Crystal	Symmetry	Method	Remark	Result
Nb2TaRh	P4/mmm	DFT-r2SCAN	-	unit cell volume 67.81 Å³; number of formula units Z 1; volume per atom 16.95 Å³
RbH$_{2}$SI	Pmma, No. 51	DFT-r2SCAN	-	unit cell volume (Z = 2) 333.1 Å³
monoclinic GaTe	C2/m, No. 12	rVV10	-	unit cell volume 752.8 Å³; number of formula units Z 12
Ti$_{2}$HfCN$_{2}$	C2/m, No. 12	DFT-PBEsol	-	unit cell volume (Z = 4) 247.0 Å³
Sc$_{2}$SbS	R$\bar{3}$m, No. 166	DFT-r2SCAN	-	unit cell volume (hexagonal axes) 255.6 Å³; number of atoms in the cell 12
Ag$_{2}$CuIn	Pmmm, No. 47	PET-OMat-S (machine-learned potential)	doubtful	unit cell volume (4 atoms) 69.85 Å³
YSc$_{4}$InN$_{6}$	Pm, No. 6	DFT-r2SCAN	-	unit cell volume (Z = 1) 145.7 Å³
Ta2CrS6	P-31m	rev-vdW-DF2	-	unit cell volume (Z = 1) 169.4 Å³
Ti2CS	R3m	SCAN	-	unit cell volume (hexagonal axes) 148.9 Å³; number of formula units Z 3; volume per atom 12.41 Å³
Cs2OsO2Br4	I4/mmm	r²SCAN+rVV10	-	unit cell volume 562.9 Å³; number of atoms in the cell 18; volume per atom 31.27 Å³
Na	P6$_{3}$/mmc, No. 194	EAM (force field)	-	unit cell volume 86.44 Å³; number of atoms in the cell 2
cubic Laves phase CaPt$_{2}$	-	DFT-r2SCAN	-	unit cell volume 447.4 Å³; number of atoms in the cell 24
TaVPt$_{6}$	Cmmm, No. 65	TM	-	unit cell volume (16 atoms) 239.7 Å³
W$_{6}$CoCu	Pm$\bar{3}$, No. 200	EAM (force field)	-	unit cell volume 125.5 Å³; number of formula units Z 1
KNa3O2	Pn-3m	SCAN	-	unit cell volume (12 atoms) 195.5 Å³
Ba$_{2}$CaZr$_{3}$O$_{9}$	P$\bar{3}$m1, No. 164	DFT-PBEsol	-	unit cell volume 215.0 Å³; number of atoms in the cell 15